Simulation summary

Crystal & Symmetry & System & Method & Remark & Result & lab value \\
\hline
TlCrBr4 & C2/c & - & r2SCAN+U+rVV10 & - & other spins edge below the valence band top 0.01 eV; other spins edge above the conduction band bottom 1.44 eV & - \\
MnFe$_{6}$Al$_{5}$ & Cmmm & - & r²SCAN & - & log moment slope with log volume 1.47; hydrostatic bulk modulus 91.0 GPa & - \\
In$_{2}$Zn$_{2}$O$_{5}$ & P-3m1 & - & TASK & - & mean electron mass 0.27 m_e & - \\
SbSO & I4/mmm & -1% uniaxial strain along [110] & r2SCAN-L & - & density of states within about 0.2 eV of the Fermi level 0.070 states/eV per atom & - \\
Rb$_{4}$YAc$_{3}$Se$_{8}$ & R-3m & - & r2SCAN+rVV10 & - & mean Bader charge (Rb) 0.79 e; mean Bader charge (Y) 2.00 e; mean Bader charge (Ac) 2.00 e; mean Bader charge (Se) -1.40 e & - \\
PdNiSn & P4$_{2}$/mmc & - & HSE & without LO-TO splitting & top optical phonon 279 cm-1 & - \\
SrAg2F4 & C2/m & - & r²SCAN & - & mean Bader charge (Ag) 0.73 e; mean Bader charge (Sr) 1.72 e; mean Bader charge (F) -0.79 e & - \\
Sc$_{2}$Pd$_{3}$Ag & P4mm & +1% biaxial strain in the (001) plane & r²SCAN & - & volume 17 Å³/atom & - \\
KLaTe$_{2}$ & R-3m & - & r2SCAN+rVV10 & - & distance to the next valence band 0.00 eV & - \\
ScIr$_{2}$Ga$_{2}$ & P4/mbm & - & r²SCAN & - & width of hyperbolic range 0.00 eV; mean interband ε2 from 800 to 2500 nm 31 & - \\
ordered CoGa$_{0.75}$Al$_{0.25}$ & P4/mmm & - & r²SCAN & - & volume 12 Å³/atom & - \\
amorphous Ge$_{40}$Si$_{27}$Se$_{33}$ & - & - & r2SCAN with HSE06's shift & a learned potential made the glass; this method failed a lab check: Tauc gap, between like materials & calculated Tauc gap 0.981 eV & - \\
Cu$_{4}$ScInAl$_{2}$S$_{4}$Se$_{4}$ & C2 & +2% biaxial strain in the (100) plane, other dimensions held & r²SCAN & doubtful & hole mass (harmonic mean over directions) 0.888 m_e & - \\
Pd3AgBi & P21/m & (10-3) surface & GGA-PBEsol & - & surface energy 1.1 J/m2 & - \\
CoMn2O4 & I41/amd & - & r2SCAN+U & - & energy above hull 0.0 meV/atom; density 5.07 g/cm³ & - \\
chalcopyrite ZnGeAs$_{2}$ & - & Ge-site Ta, 10% Ta & r²SCAN & - & lattice constant a 5.673 Å; lattice constant c 11.28 Å; mean distance from the doped site to its 4 nearest neighbours 2.488 Å; change in volume per atom 0.695 % & - \\
TaCoIr & Pmma & 2 + 2 superlattice & GGA-PBEsol & - & volume 14 Å³/atom & - \\
C$_{11}$H$_{6}$ClO$_{3}$P & P-1 & - & r2SCAN+rVV10 shifted to the HSE06 gap & - & refractive index at 589 nm (nearly perpendicular to the bc plane) 1.69; refractive index at 589 nm (at 5° from b) 2.13; refractive index at 589 nm (at 14° from c) 2.22 & - \\
Li$_{3}$N & Pm-3m & +2% uniaxial strain along [001] & DD-r2SCANH & - & calculated band gap 2.2 eV & unstrained Li3N (P6/mmm): band gap 2.2 eV (300 K) \\
Sr2CaO3 & P-3m1 & Eu on Ca's site & r2SCAN with HSE06 band edges & - & unpaired electrons (charge +2) 5; unpaired electrons (charge +1) 6; unpaired electrons (charge 0) 7 & - \\
amorphous Fe47Ni39Ta14 & - & - & r²SCAN & a learned potential made the glass & density 10.062 g/cm³; mean coordination 12.49; mean bond length 2.598 Å; formation energy 0.035 eV/atom & - \\
MgBeSn$_{2}$P$_{2}$As$_{2}$ & P1 & +1% biaxial strain in the (001) plane & HSE & - & lowest optical phonon at the zone centre (negative if imaginary) 84.84 cm⁻¹ & - \\
Cd5HgTe6 & P1 & - & HSE & - & calculated widest gap near the Fermi level 1.160 eV; calculated gap between filled and empty levels 1.160 eV & - \\
Eu2Sc2Ge2O & I4/mmm & - & r²SCAN & - & field gradient Vzz (Eu) 2.44 ×10²¹ V/m²; field gradient's asymmetry (Eu) 0.00; quadrupole coupling size (Eu) 53.2 MHz; highest NQR line (Eu) 16.0 MHz; field gradient Vzz (Sc) -2.30 ×10²¹ V/m²; field gradient's asymmetry (Sc) 0.22 & - \\